{"formula": "Sr4HfTi2O10", "sg": "Cmce, No. 64", "xc": "HSE06", "cell volume [Å³]": 888.8, "number of atoms in the cell": 68}
{"formula": "ordered Ga0.5Al0.5As0.5Sb0.5", "sg": "Pmm2, No. 25", "xc": "PBE", "volume of the conventional unit cell [Å³]": 107.8, "number of atoms in the cell": 4}
{"formula": "Pb2ZnS3", "sg": "Amm2, No. 38", "xc": "r2SCAN", "unit cell volume (Z = 4) [Å³]": 586.5}
{"formula": "dihafnium silicide (Hf2Si)", "sg": "P6_3/mmc, No. 194", "xc": "r2SCAN", "unit cell volume (6 atoms) [Å³]": 109.2}
{"formula": "CuAu-ordered GaAlAs2", "sg": "P-4m2, No. 115", "xc": "PBEsol", "conventional cell volume [Å³]": 91.27, "number of formula units Z": 1}
{"formula": "WRhNiAg", "sg": "P4mm, No. 99", "xc": "PET-OMat-S (machine-learned potential)", "conventional cell volume (Z = 1) [Å³]": 58.15, "volume per atom [Å³]": 14.54}
{"formula": "CoNiSi4", "sg": "I4_1/amd, No. 141", "xc": "GFN1-xTB (tight binding)", "volume of the unit cell (Z = 4) [Å³]": 339.6}
{"formula": "Na4CuPd3O8", "sg": "C2/m, No. 12", "xc": "r2SCAN+U", "unit cell volume (32 atoms) [Å³]": 367.7, "volume per atom [Å³]": 11.49}